Calculations on DyAl₂Ge₂ (P3̄m1) with r²SCAN, from the optical spectrum yield a plasma frequency of the conduction electrons of 4.85 eV.